DFT results

| Compound | Symmetry | Method | Remark | Result |
|---|---|---|---|---|
| magnesium silver vanadium oxide (Mg₂Ag₃VO₆) | #70 | PBE+U | - | total spin moment 0.00 μB/formula unit |
| CsNa₃SiO₄ | #2 | r2SCAN | - | total spin moment per formula unit 0.00 μB |
| intermetallic Lu₄PdGa₁₂ | #229 | r2SCAN | - | total magnetic moment 0.00 μB/formula unit |
| intermetallic Sc₆ZnSn₂ | #189 | r2SCAN | - | net moment 4.64 μB/formula unit |
| iron cobalt nickel silicide (Fe₂Co₆NiSi₃) | #139 | r2SCAN | another spin order may be lower | total spin moment 14.54 μB/formula unit |
| intermetallic Ac₂RuIn | #59 | r2SCAN+rVV10 | - | net moment per formula unit 0.00 μB |
| intermetallic VMnCoPt | #47 | r2SCAN | - | magnetic moment per formula unit 2.81 μB |
| cubic fluoroperovskite RbBeF₃ | - | r2SCAN | - | magnetic moment per formula unit 0.00 μB |